First-principles data

triclinic C11H13N3O8 [P-1] was studied in r²SCAN+rVV10, where its electron mass (at 25° from a) equals 7.3 m_e and its electron mass (at 6° from [111]) equals 11 m_e.
Within r2SCAN, TaNbNiP [P21/m] is found to have an elastic constant (C46) of -16.0 GPa.
Within r2SCAN, cubic La3Cu3Sb4 [I-43d] is found to have a quadrupole coupling size (Cu) of 4.33 MHz, a highest NQR line (Cu) of 2.17 MHz, a field gradient Vzz (Sb) of -18.9 ×10²¹ V/m², a field gradient's asymmetry (Sb) of 0.00, a quadrupole coupling size (Sb) of 248 MHz and a highest NQR line (Sb) of 74.3 MHz.
Within r2SCAN, a (111) slab of tetragonal Zr2NbSi2 [P4/mbm] is found to have a work function of 4.1 eV.
tetragonal Zr5InSb2 [I4/mcm] was studied in r2SCAN, where its permittivity at 633 nm (ε1) equals -0.18 and its permittivity at 633 nm (ε2) equals 16.
Within r²SCAN+rVV10, a-Si0.5Hf0.27Al0.23O0.754N0.754 (remark: a learned potential made the glass; this method failed its lab check; its conductivities tend to be low) is found to have a Allen-Feldman thermal conductivity (600 K) of 1.03 W/(m K).
tetragonal cerium orthovanadate [I41/amd] was studied in r²SCAN+D3, where its isotropic shear modulus equals 37.8 GPa, its isotropic Young's modulus equals 102 GPa, its isotropic Poisson's ratio equals 0.348, its elastic constant C11 equals 204 GPa, its elastic constant C12 equals 29.1 GPa and its elastic constant C13 equals 69.4 GPa.
Within r2SCAN, cubic Ti5Rh3 [Im-3m] is found to have a lattice constant a of 6.206 Å, a density of 7.616 g/cm³ and a mean distance to the nearest neighbour of 2.687 Å.
monoclinic BaPt2Zn3 [C2/m] was studied in r2SCAN, where its mean Bader charge (Ba) equals 1.30 e, its mean Bader charge (Pt) equals -1.19 e and its mean Bader charge (Zn) equals 0.36 e.
Within HSE06, triclinic TlMn(BO3)2 [P-1] is found to have a sizes of the largest moments within atomic spheres (Mn) of 3.38 μB.
Within r²SCAN+rVV10, CrSnSe3 [P21/m] is found to have an exfoliation energy of 19.1 meV/Å², an exfoliation energy of 49 meV/atom, an exfoliation energy from a better stacking of 19.8 meV/Å², a layer states at Fermi level of 0.19 per eV per atom and a layer band overlap of 0.04 eV.
inverse Heusler Fe2CoGa was studied in BLYP, where its formation energy equals -0.1 eV/atom.